DFT results

r2SCAN+U gives BaCr2VO6 (Cmc21, #36) (temperature: 300) a share of the heat-carrying phonons' scattering that is by four-phonon collisions at 300 K by the Boltzmann equation in r2SCAN+U of 4.2 % and a free path beyond which half of the heat is carried at 300 K by the Boltzmann equation in r2SCAN+U of 14.7 nm.